DFT results

formula  space group  method  remark  result
MgMn2N2  P42/nmc  r2SCAN meta-GGA  -  unit-cell volume (Z = 2) 121.8 Å³; volume per atom 12.18 Å³
NiWF6  R-3  GGA-PBEsol  -  unit-cell volume (hexagonal axes, Z = 3) 310.8 Å³
Zr3PdPt2Zn3In3  Imm2  GGA-PBEsol  -  unit-cell volume (24 atoms) 419.9 Å³
Na2SrCdSb2  Pmc2_1, orthorhombic  PET-MAD-S 1.6 (machine-learned potential)  -  unit-cell volume (Z = 2) 352.6 Å³
Heusler Co2FeGe  -  r2SCAN meta-GGA  -  unit-cell volume (16 atoms) 185.3 Å³
Cd3PtAu2  P4/mmm, tetragonal  PET-OMAD-S (machine-learned potential)  -  unit-cell volume (Z = 1) 106.0 Å³
Cs3AgTe  P6_3/m, hexagonal  SOGGA  -  unit-cell volume 458.3 Å³; number of atoms in the cell 10; volume per atom 45.83 Å³
GdSiO  C2/m, monoclinic  MACE-MPA-0 (machine-learned potential)  -  unit-cell volume (12 atoms) 213.1 Å³
O'3-NaNiO2  C2/m  PBEsol, at 300 K with vibrations, on the crystal relaxed again in that  -  unit-cell volume (Z = 2) 79.12 Å³; volume per atom 9.890 Å³
Ni6Si5  P21/m  r2SCAN meta-GGA  -  unit-cell volume 263.1 Å³; number of atoms in the cell 22
In2B2As3P  Fmm2, orthorhombic  MACE-MPA-0 (machine-learned potential)  doubtful: it relaxed to a cell whose proportions differ from the given one's by over 8%  unit-cell volume 644.3 Å³; number of atoms in the cell 32; volume per atom 20.13 Å³
AuTe2Br  Cmcm, orthorhombic  optB86b-vdW  -  unit-cell volume (16 atoms) 456.6 Å³; volume per atom 28.54 Å³